According to r²SCAN, Na3La2YS6 (space group C2/m, monoclinic) has a volume of the unit cell (24 atoms) of 590.6 Å³.